DFT results

r²SCAN+rVV10 run on (1 3 -3)-oriented lithium tetrabromogallate surface (#14), terminated by 0.5 Br (out of LiGaBr4) over half a plane of LiGaBr4, LiGaBr3.5 (out of LiGaBr4) and LiGaBr4 finished: γ_surf = 0.15 J m-2
r2SCAN meta-GGA run on (10-12)-oriented Bi6 Ir1 O36 Sc5 Te6 surface (#150) (remark: may be polar) finished: γ_surf = 0.96 J m-2
r2SCAN meta-GGA run on Cu2InGaTe4 (I-4), (101) surface finished: γ_surf = 0.40 J m-2
r2SCAN meta-GGA run on (1 1 0)-oriented Heusler Pd2MnSn surface finished: γ_surf = 1.11 J m-2